DFT results

crystal; symmetry; method; remark; energy of mixing ΔE_mix (reference states: MgYAu2 and MgYAg2, both in space group P4/mmm) [meV atom⁻¹]
MgYAgAu; I4/mmm; WC; doubtful: it includes the strain energy of another functional's geometry; -9.969